First-principles data

Task: estimate the PBE result for rock-salt indium nitride (No. 225).
Answer: unit cell volume (Z = 4) 106.9 Å³